We ran HISS+SOC on AlPSSe3 (space group P1) and found that its volume of the unit cell (Z = 1) is 153.3 Å³.

When monoclinic WFe$_2$O$_6$ (space group Cc) is calculated with r²SCAN+U, the volume of the conventional unit cell is 427.7 Å³ and the number of atoms in the cell is 36.

When Ba2ZrTiS6 (space group Pmm2) is calculated with SevenNet-l3i5 (machine-learned potential), the cell volume V is 244.6 Å³ and the number of atoms in the cell is 10.

When rhombohedral Ti$_2$ZrCuS$_6$ (space group R$\bar{3}$) is calculated with r²SCAN, the cell volume (hexagonal axes) is 561.3 Å³ and the number of atoms in the cell is 30.